Task: estimate the r2SCAN result for infinite-layer barium cuprate.
Answer: plasma frequency 0.67 eV, root-mean-square Fermi velocity 1.77 ×10⁵ m/s, bulk resistivity × electron mean free path 212 ×10⁻¹⁶ Ω m², smallest intraband plasma frequency 0.06 eV, largest intraband plasma frequency 0.82 eV and resistivity scaling figure of merit ρλ for the best axis 142 ×10⁻¹⁶ Ω m²

Task: estimate the r2SCAN result for NbRhPt14 (space group P4/mmm).
Answer: plasma frequency 4.97 eV, root-mean-square Fermi velocity 3.35 ×10⁵ m/s, bulk resistivity × electron mean free path 7.39 ×10⁻¹⁶ Ω m², smallest intraband plasma frequency 4.42 eV, largest intraband plasma frequency 5.22 eV and resistivity scaling figure of merit ρλ for the best axis 6.91 ×10⁻¹⁶ Ω m²